{"compound": "ordered In0.5Ga0.5As", "system": "interstitial La (La(i)) diffusion, ordered zinc-blende, q=+3", "method": "DFT-HSE06", "activation energy for migration in the (0 0 1) plane [eV]": 0.84}
{"compound": "Ga2O3", "system": "interstitial Pt (Pt(i)) diffusion, β-phase, q=+2", "method": "RPA+ on r²SCAN's orbitals", "remark": "this method missed its lab check", "energy barrier to migration along [0 1 0] [eV]": 1.36}